Calculated properties

| compound | symmetry | case | experiment | theory | remark | result |
|---|---|---|---|---|---|---|
| junction between GaP and AlP grown on GaP(001) | - | - | the interface of AlP with GaP (zincblende): valence band offset 0.55 eV (GaP's edge is the higher) | HSE06 + spin-orbit coupling | - | electron barrier from the first layer into the second -0.613 eV; hole barrier from the first layer into the second 0.599 eV; computed first layer's gap 2.22 eV; computed second layer's gap 2.20 eV |
| orthorhombic-I ZrO2 | Pbca | - | bulk modulus 290 GPa (OI) | r2SCAN | - | bulk modulus 225 GPa |
| Y2Co2In | C2/c | - | - | r2SCAN | - | field gradient Vzz (Y) 4.48 ×10²¹ V/m²; field gradient's asymmetry (Y) 0.81; field gradient Vzz (Co) 1.54 ×10²¹ V/m²; field gradient's asymmetry (Co) 0.40; quadrupole coupling size (Co) 15.6 MHz; highest NQR line (Co) 3.29 MHz |
| Ni0.63Fe0.27Al0.1 amorphous alloy | - | - | - | r2SCAN | a learned potential made the glass | density 7.968 g/cm³; mean coordination 12.3; mean bond length 2.520 Å; formation energy -0.0575 eV/atom |
| Y6Al2CN | Fm-3m | - | - | r2SCAN | - | bulk modulus 89 GPa |
| CrNb2O6 | C2/c | - | - | r2SCAN+U | - | energy above hull 50 meV/atom; density 4.70 g/cm³ |
| Eu2SnBr6 | R-3m | 119Sn Mössbauer spectrum | - | r2SCAN+rVV10 | - | isomer shift against CaSnO3 or SnO2 (Sn) 4.26 mm/s; quadrupole splitting (Sn) -0.16 mm/s; field gradient Vzz (Sn) 1.89 ×10²¹ V/m²; field gradient's asymmetry (Sn) 0.00 |
| ordered Mg0.25Zn0.25Cd0.5Te | Cm | ε_biax = +3% in the (010) plane | - | r2SCAN | - | longest distance from Cd to its first shell of neighbours 2.913 Å; strain normal to the (010) plane -2.308 % |
| CsRbAgP | Ama2 | - | - | HSE06 | - | computed least direct gap 1.73 eV; computed band gap with spin-orbit coupling 1.73 eV |
| YHfCu | P4/nmm | - | - | PBEsol | - | volume 21.5 Å³ per atom |
| TiTaB3 | Cmcm | - | - | HSE03 | - | density of states within about 0.2 eV of the Fermi level 0.136 states/eV per atom |
| Bi4CuTe7 | P-3m1 | - | - | r2SCAN+rVV10 | - | states at the Fermi level per eV per atom of its element (Bi 6s) 0.10; states at the Fermi level per eV per atom of its element (Bi 6p) 0.090; states at the Fermi level per eV per atom of its element (Cu 3d) 0.88; states at the Fermi level per eV per atom of its element (Te 5s) 0.011; states at the Fermi level per eV per atom of its element (Te 5p) 0.72 |